Boltzmann equation in PET-MAD, on a structure that the potential relaxed and DFT didn't, with Li's mass set to 23 gives Li2Ge2O5 (lithium digermanate) (Imm2) (temperature: 300, mass of: Li, mass: 23.0) a mean lattice thermal conductivity at 300 K by the Boltzmann equation in a learned potential, with one element's mass changed of 16.15 W/(m K), a lattice thermal conductivity in its best direction at 300 K by the Boltzmann equation in a learned potential, with one element's mass changed of 32.43 W/(m K), a lattice thermal conductivity in its worst direction at 300 K by the Boltzmann equation in a learned potential, with one element's mass changed of 6.59 W/(m K), a ratio of the best direction's lattice thermal conductivity to the worst's at 300 K by the Boltzmann equation in a learned potential, with one element's mass changed of 4.92, a mean lattice thermal conductivity with one isotope of each element at 300 K by the Boltzmann equation in a learned potential, with one element's mass changed of 16.89 W/(m K) and a mean width of the phonons, as a share of their frequency, at 300 K by the Boltzmann equation in a learned potential, with one element's mass changed of 1.39 %. r2SCAN gives Ni4PdPt4 (I4/mmm) a mean Bader charge (Ni) of 0.38 e, a mean Bader charge (Pd) of -0.11 e and a mean Bader charge (Pt) of -0.36 e. r2SCAN predicts that Ta5Se2 (I4/mmm) has a plasma energy (a) of 4.2 eV and a plasma energy (c) of 1.7 eV. r2SCAN gives Hf3LaN4 (R-3m) a formation energy of -1.84 eV per atom. r2SCAN predicts that Ba2BiO6Y (R-3) has an electron Frohlich coupling of 2.29, an electron polaron binding of 123 meV, an electron polaron mass of 0.85 m_e, a hole Frohlich coupling of 5.86 and a mean longitudinal polar phonon of 52 meV. r2SCAN+U predicts that the AgFeO7V2(010) surface (P-1) (O-terminated, with AgFeO2, O and O beneath) has a surface energy of 0.40 J/m². r2SCAN with HSE06 band edges predicts that As vacancy in BiAsO4 (P21/c) has a zero phonon line (hole capture at charge -2) of 2.55 eV. r2SCAN predicts that the (100) surface of KLi2F3 (I4/mmm) (7.5 Å film) has a surface ionization energy of 7.53 eV.